YPdCd (#216) by DFT-r2SCAN => volume of the conventional unit cell (Z = 4) 291.6 Å³